Simulation summary

According to r2SCAN, BaMgIrAl2 in P4/mmm, No. 123 has a total spin mag. moment incl. SO coupling of 0.64 μB per formula unit.